Simulation summary

Within r²SCANh, Re2C (P63/mmc) is found to have a conventional cell volume (Z = 2) of 68.52 Å³.
Ba2Eu3Cu2Mn2O12 (I4/mmm) was studied in r²SCAN+U, where its conventional cell volume (Z = 2) equals 531.3 Å³.
Within DFT-PBEsol, Y3LiNiCuAl3 (P-6) is found to have a conventional cell volume of 170.5 Å³ and a number of atoms in the cell of 9.
CrMoN2 (P-3m1) was studied in MACE-MPA-0 (machine-learned potential), where its conventional cell volume (Z = 1) equals 37.04 Å³.
NbSeBr2 (C2) was studied in rev-vdW-DF2, where its conventional cell volume (Z = 4) equals 434.8 Å³.
InGaAl2N4 (R3m) was studied in DFT-r2SCAN, where its conventional cell volume (hexagonal axes) equals 285.3 Å³ and its number of formula units Z equals 3.
Ta2CrAg (P4/mmm) was studied in MACE-MPA-0 (machine-learned potential) (remark: doubtful: it relaxed to a cell whose proportions differ from the given one's by over 8%), where its conventional cell volume (Z = 1) equals 66.36 Å³ and its volume per atom equals 16.59 Å³.
Cu2In2S3Se (C2) was studied in vdW-DF-C09, where its conventional cell volume equals 352.2 Å³ and its number of formula units Z equals 2.
L10 ZnPd (P4/mmm) was studied in CHGNet 0.3.0 (machine-learned potential) (remark: doubtful: it relaxed to a cell whose proportions differ from the given one's by over 8%), where its conventional cell volume (2 atoms) equals 29.09 Å³.
Sr2ScUO6 (Fm-3m) was studied in r²SCAN+U, where its conventional cell volume (Z = 4) equals 591.6 Å³.
Within DFT-r2SCAN, SrMgPt (Pnma) is found to have a conventional cell volume (12 atoms) of 287.4 Å³.
Within r²SCAN+rVV10, CaHgC4 (P6/mmm) is found to have a conventional cell volume of 336.7 Å³ and a number of atoms in the cell of 24.